hybrid DFT (HSE06) run on La3C3Cl2 (P21/c) finished: theoretical band gap = 0.00 eV
DD-r²SCANH with spin-orbit coupling run on trigonal Ga3Mo4SSe10 (P321) finished: theoretical band gap = 1.71 eV
hybrid DFT (HSE06) run on Cd2Mg5S4Se3 (R3m) finished: theoretical band gap = 2.37 eV
hybrid DFT (HSE06) run on Ba4Se3S (R-3m) finished: theoretical band gap = 2.84 eV
hybrid DFT (HSE06) run on UCuSn (P63/mmc), +3% biaxial strain in the (0001) plane finished: theoretical band gap = 0.00 eV; vs measured: unstrained UCuSn (CaIn2 type, P63/mmc): band gap = 0 eV (a metal, no gap)
hybrid DFT (HSE06) run on rhombohedral Ag2CsSb (R-3m) finished: theoretical band gap = 0.00 eV
DD-r²SCANH with spin-orbit coupling run on trigonal CsCu3S2 (P-3m1) finished: theoretical band gap = 3.18 eV
hybrid DFT (HSE06) run on triclinic H7N2O12P3Zn4 (P-1) finished: theoretical band gap = 5.79 eV